DFT results

DFT-r2SCAN run on trigonal LiPdGa (P3m1) finished: unit-cell volume (12 atoms) = 167.2 Å³
SevenNet-l3i5 (machine-learned potential) run on monoclinic In7P4As2Sb (Cm) finished: cell volume V (28 atoms) = 802.1 Å³
optB88-vdW run on HfTiWSi6 (P2) finished: volume of the unit cell (Z = 1) = 133.1 Å³
DFT-r2SCAN run on tetragonal Hf2Os4InSb (P4/mmm) finished: volume of the unit cell (8 atoms) = 133.5 Å³, volume per atom = 16.69 Å³